Computed values

With EAM (force field), we obtain for Ni4Pt5Cu [P4/mmm] a unit cell volume (Z = 1) of 126.4 Å³.
Calculations on FrCsAgGaF6 [F-43m] with DFT-PBEsol yield a unit cell volume of 682.4 Å³, a number of atoms in the cell of 40 and a volume per atom of 17.06 Å³.